Ca₂CuGe₂ (C2/m) | r²SCAN | energy above hull 6 meV/atom | cohesive energy 3.77 eV/atom | states at Fermi level 0.31 per eV per atom | unenhanced Sommerfeld coefficient 3.65 mJ/(mol K²) | density 4.53 g/cm³
YThPd₂ (Amm2) | r²SCAN | energy above hull 0.0 meV/atom | cohesive energy 5.43 eV/atom | states at Fermi level 0.88 per eV per atom | unenhanced Sommerfeld coefficient 8.32 mJ/(mol K²) | density 9.46 g/cm³ | formation energy with spin-orbit coupling -0.871 eV/atom
V3Ni2Rh3 (Immm) | r²SCAN | energy above hull 50 meV/atom | cohesive energy 5.27 eV/atom | states at Fermi level 0.76 per eV per atom | unenhanced Sommerfeld coefficient 14.32 mJ/(mol K²) | density 9.44 g/cm³
ScMgPt (Pnma) | r²SCAN | energy above hull 0.0 meV/atom | cohesive energy 4.76 eV/atom | states at Fermi level 0.48 per eV per atom | unenhanced Sommerfeld coefficient 3.36 mJ/(mol K²) | density 7.73 g/cm³ | formation energy with spin-orbit coupling -0.939 eV/atom
Ba6Mg15In8 (Fm-3m) | r²SCAN | energy above hull 94 meV/atom | cohesive energy 2.20 eV/atom | states at Fermi level 0.50 per eV per atom | unenhanced Sommerfeld coefficient 34.2 mJ/(mol K²) | density 3.92 g/cm³
SrCoGa₅ (P4/mmm) | r²SCAN | energy above hull 190 meV/atom | cohesive energy 3.17 eV/atom | states at Fermi level 0.33 per eV per atom | unenhanced Sommerfeld coefficient 5.46 mJ/(mol K²) | density 6.37 g/cm³
Mg₈Al₃ (P-1) | r²SCAN | energy above hull 35 meV/atom | cohesive energy 2.20 eV/atom | states at Fermi level 0.35 per eV per atom | unenhanced Sommerfeld coefficient 9.0 mJ/(mol K²) | density 1.97 g/cm³
Ti8C3O3N (R-3m) | r²SCAN | energy above hull 25 meV/atom | cohesive energy 6.75 eV/atom | states at Fermi level 0.47 per eV per atom | unenhanced Sommerfeld coefficient 16.7 mJ/(mol K²) | density 5.08 g/cm³